Calculated properties

[r2SCAN0] anti-K2NiF4-type Ca₄Bi₂O, arsenic substitutional on bismuth, 1 out of 10: calculated largest Eg near the Fermi energy = 2.374 eV, calculated highest occupied to lowest unoccupied eigenvalue gap = 2.374 eV
[HSE06] amorphous SrTiO3, Ga on Ti's site, mean over sites (remark: this method missed its lab check; a learned potential made the glass; only 3 of 6 sites gave a value): vertical (Franck–Condon) -3 → -2 transition level above the VBM = 2.28 eV, E_CBM − ε_vert(-3→-2) = 2.64 eV